Calculated properties

We ran a learned potential on intermetallic KAu3In4 in P4/mmm, No. 123 and found that its ΔE from this crystal to the lowest-energy alternative found by structure search (both optimized with a machine-learned interatomic potential) is -17 meV atom⁻¹.